Simulation summary

Within r²SCAN, Ba(SCN)2 (I4cm, No. 108) is found to have a total spin moment of 0.00 μB per formula unit.

Within PBE, Co3NiN (Pm-3m, No. 221) is found to have a magnetic moment of 5.13 μB per formula unit.

Within r2SCAN+rVV10, TlAlF4 (I4/mcm, No. 140) is found to have a magnetic moment of 0.00 μB per formula unit.

AuCrSnTe5 (P2/m, No. 10) was studied in r2SCAN+rVV10, where its total spin moment equals 0.00 μB/formula unit.